Simulation summary

formula, space group, method, result
orthorhombic CoWO3(SeO4), Pmn21, r²SCAN+U+rVV10, unit cell volume (40 atoms) 511.6 Å³
orthorhombic Sc5Sb4S, Immm, GGA-PBEsol, unit cell volume (20 atoms) 460.3 Å³
orthorhombic La4CoSb2, Cmmm, BEEF-vdW, unit cell volume (Z = 2) 424.4 Å³
hexagonal Hf3NiGa2Al3, P-62m, r²SCAN, unit cell volume 148.2 Å³; number of atoms in the cell 9
GaAlAs2, C2/m, PBEsol+D3, unit cell volume (16 atoms) 374.1 Å³
Y2CuHfO6, Pc, r²SCAN, unit cell volume (20 atoms) 241.2 Å³; volume per atom 12.06 Å³
HfSnSe2Te2, C2/m, rVV10, unit cell volume 359.8 Å³; number of formula units Z 2
tetragonal GeSi3C4, P-4m2, GGA-PBEsol, unit cell volume 85.67 Å³; number of formula units Z 1; volume per atom 10.71 Å³
monoclinic Ti3Si5Ge, C2, GGA-PBEsol, unit cell volume (Z = 2) 253.6 Å³; volume per atom 14.09 Å³
orthorhombic VO2, Pbcn, r²SCAN, unit cell volume (Z = 4) 116.3 Å³; volume per atom 9.690 Å³
chalcopyrite ZnSnP2, I-42d, HSE, unit cell volume 363.9 Å³; number of formula units Z 4
triclinic C18H18Br2N2O2, P-1, HSE06+D3(BJ), unit cell volume 425.9 Å³; number of atoms in the cell 42